{"formula": "Rb2TcCl4F2", "sg": "C2/m", "xc": "r2SCAN+rVV10", "Rb 4p orbital occupancy per atom": 6.0, "occupied Rb 4p band center relative to the valence band maximum [eV]": -9.21, "Tc 4d orbital occupancy per atom": 4.9, "occupied Tc 4d band center relative to the valence band maximum [eV]": -3.01, "Cl 3p orbital occupancy per atom": 5.5, "occupied Cl 3p band center relative to the valence band maximum [eV]": -2.26}
{"formula": "NaAg2RuBr8", "sg": "P2/m, no. 10", "xc": "r2SCAN+rVV10", "Ag 4d orbital occupancy per atom": 9.8, "mean energy of the filled silver 4d states measured from the Fermi level [eV]": -2.98, "Ru 4d orbital occupancy per atom": 6.6, "mean energy of the filled ruthenium 4d states measured from the Fermi level [eV]": -3.15, "Br 4p orbital occupancy per atom": 5.3, "mean energy of the filled bromine 4p states measured from the Fermi level [eV]": -2.58}
{"formula": "Sc4CoPt3", "sg": "Pmmm, no. 47", "xc": "r2SCAN", "Sc 3d orbital occupancy per atom": 1.9, "mean energy of the filled scandium 3d states measured from the Fermi level [eV]": -2.73, "Co 3d orbital occupancy per atom": 7.8, "mean energy of the filled cobalt 3d states measured from the Fermi level [eV]": -2.13, "Pt 5d orbital occupancy per atom": 9.0, "mean energy of the filled platinum 5d states measured from the Fermi level [eV]": -3.95}
{"formula": "Ba2PtZn3Ge4", "sg": "P-4m2, no. 115", "xc": "r2SCAN", "Ge 4s orbital occupancy per atom": 1.7, "mean energy of the filled germanium 4s states measured from the Fermi level [eV]": -8.34, "Ge 4p orbital occupancy per atom": 3.5, "mean energy of the filled germanium 4p states measured from the Fermi level [eV]": -2.71}